## BaAg2Ge3 (P6/mmm)
r2SCAN+SOC results
cell volume (Z = 1): 133.9 Å³

## BAlAsSb (P3m1)
rSCAN results
volume of the conventional unit cell: 84.10 Å³
number of atoms in the cell: 4

## thallium(I) trithiocarbonate (Tl2CS3) (C2/c)
r2SCAN+rVV10 results
conventional cell volume (Z = 4): 568.1 Å³

## Sc2MoSi2 (P4/mbm)
r2SCAN results
cell volume: 171.6 Å³
number of atoms in the cell: 10